DFT results

[LDA] Zn₂CdMg₂O₅ [No. 160]: volume of the conventional unit cell (hexagonal axes) = 366.7 Å³, number of formula units Z = 3, volume per atom = 12.22 Å³
[r2SCAN+rVV10] Sn₈Si₁₇O₃₂S₁₈ [No. 166]: volume of the conventional unit cell (hexagonal axes, 225 atoms) = 3991 Å³
[PET-OMAD-S (machine-learned potential)] Cd₅Pd₅Sr₂ [No. 187]: volume of the conventional unit cell = 248.8 Å³, number of formula units Z = 1
[rev-vdW-DF2] 1T-CrTe₂ [No. 164]: volume of the conventional unit cell (3 atoms) = 75.56 Å³
[r2SCAN+rVV10] In₆AgTl₃Li₂Se₁₂ [No. 12]: volume of the conventional unit cell = 1157 Å³, number of formula units Z = 2, volume per atom = 24.10 Å³
[r2SCAN+rVV10] Ba6Sb3As [P21/c]: volume of the conventional unit cell = 913.4 Å³, number of formula units Z = 2
[r2SCAN] LiBeBO3 [P-1]: volume of the conventional unit cell = 101.0 Å³, number of atoms in the cell = 12
[r2SCAN+D3(BJ)] VWTa₂S₈ [No. 25]: volume of the conventional unit cell = 224.7 Å³, number of formula units Z = 1
[PET-OMAD-S (machine-learned potential)] breithauptite (NiSb) [No. 194]: volume of the conventional unit cell = 67.47 Å³, number of formula units Z = 2
[SevenNet-l3i5 (machine-learned potential)] MnP-type NiSi: volume of the conventional unit cell (8 atoms) = 97.53 Å³, volume per atom = 12.19 Å³
[revPBE+D3(BJ)] SrCd2F6 [P-3m1]: volume of the conventional unit cell = 132.7 Å³, number of formula units Z = 1
[PBEsol] Ba2TiSnSe6 [Fm-3m]: volume of the conventional unit cell = 1089 Å³, number of formula units Z = 4, volume per atom = 27.22 Å³